First-principles data

At the r2SCAN level, tetragonal TiIrPt2 (P4/mmm) shows a unit-cell volume of 58.92 Å³ and a number of atoms in the cell of 4. At the PBE0 level, tetragonal Au3PSe4 (I-42m) shows a volume of the conventional unit cell (16 atoms) of 392.0 Å³ and a volume per atom of 24.50 Å³. According to LDA, cubic Cu4In7Sn (P-43m) has a unit cell volume of 238.8 Å³ and a number of atoms in the cell of 12. According to PET-MAD-S 1.6 (machine-learned potential), rhombohedral GaIn6As5Sb2 (R3m) has a unit cell volume (hexagonal axes) of 1236 Å³ and a number of atoms in the cell of 42. According to r2SCAN+rVV10, cubic Ag5S3 (P-43m) has a unit cell volume of 153.4 Å³ and a number of formula units Z of 1. At the PET-OMAD-S (machine-learned potential) level, rhombohedral Sn4GeSeTe4 (R3m) shows a volume of the unit cell (hexagonal axes) of 869.4 Å³ and a number of atoms in the cell of 30. At the r2SCAN+rVV10 level, cubic Mg3SiN (Pm-3m) shows a volume of the unit cell of 74.85 Å³ and a number of formula units Z of 1. According to r2SCAN+D4, orthorhombic CFN (Imm2) has a cell volume V of 96.29 Å³ and a number of formula units Z of 2. At the vdW-DF2 level, tetragonal Sc4RuAg3 (P4/mmm) shows a unit cell volume (8 atoms) of 163.7 Å³. According to r2SCAN, tetragonal RbLi2H3 (I4/mmm) has a conventional cell volume of 159.0 Å³ and a number of formula units Z of 2. According to HSE06, rhombohedral CuSnBiTe (R3m) has a unit cell volume (hexagonal axes, Z = 3) of 380.2 Å³. At the PBEsol level, monoclinic NbTi3O8 (P2/m) shows a cell volume (Z = 1) of 128.6 Å³. According to r2SCAN, BaAgP (P63/mmc) has a volume of the unit cell of 157.0 Å³ and a number of formula units Z of 2. According to r2SCAN, CuAu-type InGaP2 has a volume of the unit cell of 91.45 Å³, a number of formula units Z of 1 and a volume per atom of 22.86 Å³. At the WC level, cubic Ba2SrMoO6 (Fm-3m) shows a unit cell volume (40 atoms) of 626.9 Å³. At the vdW-DF-cx level, rhombohedral SrAg2Cu (R3m) shows a unit cell volume (hexagonal axes, 12 atoms) of 274.4 Å³ and a volume per atom of 22.87 Å³. According to r2SCAN+rVV10, orthorhombic Cs2CuO3 (Cmcm) has a volume of the unit cell of 517.0 Å³, a number of formula units Z of 4 and a volume per atom of 21.54 Å³. According to PET-MAD-S 1.6 (machine-learned potential), orthorhombic BeZnSeTe (Pmm2) has a volume of the unit cell of 90.50 Å³ and a number of formula units Z of 1. At the r2SCAN level, orthorhombic Ti2InAl3 (Cmmm) shows a volume of the conventional unit cell of 202.4 Å³ and a number of formula units Z of 2. According to r2SCANh, monoclinic AgCuSe2 (P2_1/c) has a unit-cell volume of 326.6 Å³ and a number of formula units Z of 4. At the PBE level, monoclinic Ti2NbTa2C5 (C2/m) shows a cell volume V of 216.9 Å³ and a number of formula units Z of 2. According to MACE-MPA-0 (machine-learned potential), YSc2In2N5 (Cm) has a unit cell volume of 255.3 Å³ and a number of formula units Z of 2. According to PBEsol, CaMg2CrSe4 (Fmmm) (remark: not the ground state; doubtful: it relaxed to a cell whose proportions differ from the given one's by over 8%) has a volume of the unit cell of 671.8 Å³ and a number of formula units Z of 4. At the PBEsol level, monoclinic PdAu4 (C2/m) shows a conventional cell volume (10 atoms) of 164.5 Å³.